Calculated properties

Within r2SCAN+rVV10, NbSeS (P-6m2, #187) is found to have a ⟨q_Bader⟩(Nb) of 1.63 e, a ⟨q_Bader⟩(Se) of -0.73 e and a ⟨q_Bader⟩(S) of -0.90 e.

Within r2SCAN, SrCaRu2Si2 (P4mm, #99) is found to have a ⟨q_Bader⟩(Sr) of 1.30 e, a ⟨q_Bader⟩(Ca) of 1.32 e, a ⟨q_Bader⟩(Ru) of -1.05 e and a ⟨q_Bader⟩(Si) of -0.26 e.

Ca2YPt3 (Cmmm) was studied in r2SCAN, where its ⟨q_Bader⟩(Ca) equals 1.37 e, its ⟨q_Bader⟩(Y) equals 1.76 e and its ⟨q_Bader⟩(Pt) equals -1.50 e.

Within r2SCAN, VRh2Pt3 (Fddd, #70) is found to have a ⟨q_Bader⟩(V) of 1.38 e, a ⟨q_Bader⟩(Rh) of 0.00 e and a ⟨q_Bader⟩(Pt) of -0.46 e.

AgZn2F6 (P42/mnm, #136) was studied in r2SCAN, where its ⟨q_Bader⟩(Ag) equals 1.29 e, its ⟨q_Bader⟩(Zn) equals 1.54 e and its ⟨q_Bader⟩(F) equals -0.73 e.

Within r2SCAN+rVV10, C11H15N5O2 (P-1, #2) is found to have a ⟨q_Bader⟩(C) of 0.64 e, a ⟨q_Bader⟩(H) of 0.14 e, a ⟨q_Bader⟩(O) of -1.26 e and a ⟨q_Bader⟩(N) of -1.32 e.

Within r2SCAN, Mg4PdSn (C2/c) is found to have a ⟨q_Bader⟩(Mg) of 1.42 e, a ⟨q_Bader⟩(Pd) of -2.91 e and a ⟨q_Bader⟩(Sn) of -2.77 e.

Within r2SCAN+rVV10, Cs3Pr2TbTe6 (C2/m, #12) is found to have a ⟨q_Bader⟩(Cs) of 0.76 e, a ⟨q_Bader⟩(Pr) of 1.79 e, a ⟨q_Bader⟩(Tb) of 1.80 e and a ⟨q_Bader⟩(Te) of -1.28 e.

HfZr6Rh2 (C2/m) was studied in r2SCAN, where its ⟨q_Bader⟩(Hf) equals 0.82 e, its ⟨q_Bader⟩(Zr) equals 0.54 e and its ⟨q_Bader⟩(Rh) equals -2.04 e.

Within r2SCAN, Nb14WAl (P4/mmm, #123) is found to have a ⟨q_Bader⟩(Nb) of 0.09 e, a ⟨q_Bader⟩(W) of -0.95 e and a ⟨q_Bader⟩(Al) of -0.32 e.

Within r2SCAN, HfZrRu2 (P4/mmm) is found to have a ⟨q_Bader⟩(Hf) of 1.55 e, a ⟨q_Bader⟩(Zr) of 1.58 e and a ⟨q_Bader⟩(Ru) of -1.57 e.

MgNi2Si2 (I4/mmm, #139) was studied in r2SCAN, where its ⟨q_Bader⟩(Mg) equals 1.66 e, its ⟨q_Bader⟩(Ni) equals -0.64 e and its ⟨q_Bader⟩(Si) equals -0.19 e.

Within r2SCAN, WFeNi14 (P4/mmm, #123) is found to have a ⟨q_Bader⟩(W) of 0.80 e, a ⟨q_Bader⟩(Fe) of 0.61 e and a ⟨q_Bader⟩(Ni) of -0.10 e.

Pb6In10S21 (C2/m, #12) was studied in r2SCAN, where its ⟨q_Bader⟩(Pb) equals 1.12 e, its ⟨q_Bader⟩(In) equals 1.43 e and its ⟨q_Bader⟩(S) equals -1.00 e.

Within r2SCAN, Sr3Pd2Al3 (Pnma, #62) is found to have a ⟨q_Bader⟩(Sr) of 1.29 e, a ⟨q_Bader⟩(Pd) of -2.27 e and a ⟨q_Bader⟩(Al) of 0.23 e.

Within r2SCAN, anatase HfO2 (I41/amd, #141) is found to have a ⟨q_Bader⟩(Hf) of 2.73 e and a ⟨q_Bader⟩(O) of -1.37 e.